formula; symmetry; method; electric field gradient V_zz at Ba [×10²¹ V/m²]; electric field gradient asymmetry η at the barium nucleus; magnitude of C_Q(Ba) [MHz]; highest-frequency Ba NQR line [MHz]; electric field gradient V_zz at Mg [×10²¹ V/m²]; electric field gradient asymmetry η at the magnesium nucleus
BaMg2Ti2O7; Imm2; DFT (r2SCAN); -4.57; 0.33; 26.1; 13.3; -1.23; 0.55